Calculated properties

We ran r2SCAN meta-GGA on tetragonal CaPd₆Sb (P4/mmm) and found that its average Ca Bader charge is 1.33 e, its average Pd Bader charge is -0.34 e and its average Sb Bader charge is 0.73 e.

We ran r2SCAN meta-GGA on tetragonal MnPdAl₂ (P4/mmm) and found that its average Mn Bader charge is -0.35 e, its average Pd Bader charge is -2.11 e and its average Al Bader charge is 1.23 e.